DFT results

Crystal & Symmetry & System & Functional & Remark & Lowest stable charge [e] \\
\hline
cubic Sc2O3 & Ia-3 & Al on Sc's site next to a vacancy of Sc & DFT-HSE06 & shallow levels aren't counted & -3 \\